Crystal, Space group, Case, Method, Remark, Result
MoSi2Zr2, "C2/m, monoclinic", -, r2SCAN, -, Debye temperature from elastic constants 480.1 K
BIrNi2Y, "P4/mmm, tetragonal", -, r2SCAN, -, DOS at the Fermi level 0.32 per eV per atom
GeHf, "P63/mmc, hexagonal", started as wurtzite, r²SCAN-L, doubtful, average v_F 4.586 10⁵ m/s
SnTaTi2, "P42/mmc, tetragonal", +2% biaxial strain in the (001) plane, HSE06, -, calculated bandgap 0.0 eV
Li2GaScO4, P2/m, -, PBEsol, -, frequency of the lowest Γ-point optical mode (negative values denote imaginary frequencies) 126.3 1/cm; mean electronic dielectric constant ε_∞ 4.051; polarization-averaged long-wavelength refractive index 2.013
Ba2SnSbAs, P21/m, -, HSE06 + SOC, -, undoped conductivity-to-relaxation-time ratio in the third most conductive principal direction at 300 K 0.0027 ×10¹⁸ per Ω m s; undoped conductivity-to-relaxation-time ratio in the third most conductive principal direction at 600 K 0.099 ×10¹⁸ per Ω m s; undoped conductivity-to-relaxation-time ratio in the third most conductive principal direction at 900 K 0.38 ×10¹⁸ per Ω m s
F6FeNaSr, "P212121, orthorhombic", -, r²SCAN+U, -, root-mean-square displacement of sodium atoms along a at 298 K 0.120 Å; rms vibrational amplitude of Na in the b direction at 298 K 0.127 Å; √⟨u_c²⟩ of Na at 298 K 0.121 Å; root-mean-square displacement of strontium atoms along a at 298 K 0.097 Å; rms vibrational amplitude of Sr in the b direction at 298 K 0.123 Å; √⟨u_c²⟩ of Sr at 298 K 0.105 Å
Mg2RhAu, P4/mmm, -, r2SCAN, -, DOS at the Fermi level (SOC included) 0.27 per eV per atom
AlCr8HfNb2, "R3m, rhombohedral", -, r2SCAN, -, optical absorption per unit volume of a small spherical particle in water between 400 and 700 nm 9.0 μm²/μm³; optical absorption per unit volume of a small spherical particle in water between 700 and 1350 nm 2.9 μm²/μm³
4H-carborundum, -, boron–boron complex (BSi–BSi), r2SCAN, -, association energy (energy released on pairing) for (B_{Si}-B_{Si})⁻² from B_{Si}⁻¹ + B_{Si}⁻¹ -0.55 eV
La12ZrCo7, R-3, -, r2SCAN, -, calculated bandgap 0.0 eV
RbGeBr3, Pna21, -, r²SCAN+rVV10, -, root-mean-square displacement of rubidium atoms along a at 298 K 0.206 Å; rms vibrational amplitude of Rb in the b direction at 298 K 0.228 Å; √⟨u_c²⟩ of Rb at 298 K 0.200 Å; root-mean-square displacement of germanium atoms along a at 298 K 0.155 Å; rms vibrational amplitude of Ge in the b direction at 298 K 0.160 Å; √⟨u_c²⟩ of Ge at 298 K 0.159 Å
BaMnO8Se2, "R-3, rhombohedral", -, r²SCAN+U shifted to the HSE06 gap, -, ordinary-ray index of refraction at a wavelength of 589 nm 1.83; refractive index along the c axis at 589 nm 1.78
GeNSr2Zn(010) surface, "P21/m, monoclinic", 9.4 Å film, r2SCAN, -, electron work function 3.2 eV
AlBiO6Te, "P312, trigonal", -, r2SCAN, -, maximum Pockels coefficient r_max 2.48 pm/V; maximum electro-optic figure of merit n³r 22.9 pm/V; maximum n³r/ε with ε along the applied field 1.15 pm/V
O6SSb2, "P21212, orthorhombic", -, r2SCAN, signs depend on the cell's orientation, NLO coefficient d14 0.97 pm/V